* AgTaHf in P4/nmm, no. 129: GAM DOS within ~0.2 eV of E_F 0.951 states/eV per atom
* CoCu2Ba2O2S2 in I4/mmm, no. 139: EV93 theoretical energy gap 0.00 eV
* NiIrPt in P4mm: DFT (r2SCAN) ΔE_f -0.04 eV atom⁻¹
* Zn5Ag4Cu in P4/mmm, no. 123: DFT (r2SCAN) perceptual lightness L* 85, a* value 5, colour coordinate b* 7, C* value in CIELAB color space 8
* GaIn3Sc2N6 in C2/m, no. 12: WC theoretical smallest direct gap 0.477 eV
* Pt7Co2 in Fmmm, no. 69: DFT (r2SCAN) principal EFG component V_zz at the Co site -5.07 ×10²¹ V/m², highest ν_NQR(Co) 11.0 MHz
* TaCr2 in Fd-3m, (211) surface, no spin: r2SCAN+rVV10 surface energy γ 3.97 J m-2
* Sr2LaPt in P4/nmm: DFT (r2SCAN) g(E_F) 0.69 per eV per atom
* Ba4Zr3O10 in I4/mmm, (001) surface: r2SCAN+rVV10 VBM depth below vacuum 4.14 eV
* AlHg2AgSe4 in I-42m, no. 121: DFT (LDA) cell volume per atom 26.0 Å³ per atom
* Sn3NiY in I4mm, no. 107: DFT (r2SCAN) ε_1 at 633 nm -8.4, imaginary part of the relative permittivity at 633 nm 31
* Ir2La3 in R-3, no. 148, 193Ir Mössbauer spectrum: DFT (r2SCAN) δ(Ir) relative to metallic Ir 2.58 mm/s
* ordered Mg0.5Cd0.5Se(112) surface in P-4m2, no. 115, MgCdSe2-terminated, with MgCdSe2 beneath: r2SCAN+rVV10 surface energy γ 0.56 J m-2
* RuBiCaO6 in P-31c, no. 163, at 300 K: DFT (r2SCAN) 3rd-order/2nd-order force ratio in percent for thermal displacements with classical statistics 15, percent 4-phonon contribution to τ⁻¹ of heat-carrying phonons 4, tunnelling contribution as a percentage of thermal conductivity 5
* cesium sulfide in Pnma, no. 62, holes: HSE06+SOC maximum PF/τ at 300 K 13 ×10¹⁰ W/(m K² s), maximum PF/τ at 600 K 18 ×10¹⁰ W/(m K² s), maximum PF/τ at 900 K 18 ×10¹⁰ W/(m K² s)
* RuKO3 in Pm-3m, no. 221: LAK (remark: doubtful: it includes the strain energy of another functional's geometry) ΔE_f -1.41 eV atom⁻¹